DFT results

Formula  Space group  Theory  Remark  Magnetic moment per formula unit [μB]
orthorhombic Bi2MgO8Pb  #44  DFT-r2SCAN  -  0.00
monoclinic LiS2Sc  #10  DFT-r2SCAN  -  0.00
SiO2  R-3m  r²SCAN+rVV10  -  0.00
cubic Br6FeMg2  #225  WC  another spin order may be lower  4.08
orthorhombic N2OTiZn2  #36  DFT-r2SCAN  -  0.00
tetragonal FeMn4Ni4Pt  #83  DFT-HSE06  doubtful: it relaxed to a cell whose proportions differ from the given one's by over 8%; another spin order may be lower  25.79
tetragonal Nd2O4Pd  #139  DFT-r2SCAN  other calculations of this phase find no net moment  6.19
tetragonal InPr2Sb4  #115  r²SCAN+rVV10  4f moments left out  0.00
monoclinic MnTaTe4  #10  r²SCAN+rVV10  -  4.00
orthorhombic potassium trichlorocadmate  #62  r²SCAN+rVV10  -  0.00
Sr3VSn2O9  C2/c  PBE+U  another spin order may be lower  1.01
double perovskite Ba2CdO6W  -  DFT-r2SCAN  -  0.00
hexagonal AsRe4V9  #194  DFT-PBE  -  0.00
monoclinic KMnO2  #12  DFT-PBEsol  -  0.00
cubic BiHfNi  #216  DFT-r2SCAN  -  0.00
rhombohedral Ag4BiO12Ta3  #148  DFT-PBE  -  0.00